monoclinic C₃H₉Cl₃N₂Si (P2₁/c, monoclinic) by r2SCAN+rVV10 -> volume of the unit cell (72 atoms) 851.0 Å³, volume per atom 11.82 Å³
orthorhombic Zr₂TiIr₂RhIn₃ (Amm2, orthorhombic) by DFT-PBEsol -> conventional cell volume (Z = 2) 319.9 Å³, volume per atom 17.77 Å³
orthorhombic La₃Pd₂Sn₃ (Cmcm, orthorhombic) by DFT-r2SCAN -> unit cell volume (32 atoms) 851.2 Å³
Ni2PtAl3 (Cmmm) by optB86b-vdW -> unit cell volume 154.5 Å³, number of atoms in the cell 12